Simulation summary

HSE06+D3 run on monoclinic CuNCO (space group P2_1/m), -0.75% (001) biaxial strain finished: a = 3.487 Å, cell length b = 5.643 Å, length of lattice vector c = 5.877 Å, mass density = 3.036 g/cm3, avg. NN distance r_NN = 1.356 Å, shortest O–neighbor distance in the first coordination shell = 1.179 Å